DFT results

| compound | symmetry | case | functional | result |
|---|---|---|---|---|
| Sr$_{3}$Ag$_{2}$Bi$_{4}$ | C2/m, #12 | - | r2SCAN+rVV10 | ħω_p (intraband, unscreened) 1.69 eV; unscreened plasma energy (minimum over polarisation directions) 0.56 eV; energy of the lowest-lying plasmon 10.91 eV; solar absorptance of an opaque sample 50 %; visible light transmittance of a 10 nm film 34 %; spectral extent of optical hyperbolicity 0.05 eV |
| Eu$_{2}$F$_{5}$ | C2/c, #15 | - | r²SCAN | V/N 14.5 Å³/atom |
| chalcopyrite-type ZnSnSb$_{2}$ | - | biaxially strained by +0.75% in the (110) plane | GAM | V/N 35.0 Å³/atom |
| Na2Ni2USe4 | P-1 | - | HSE06 | computed E$_{g}$ 1.63 eV |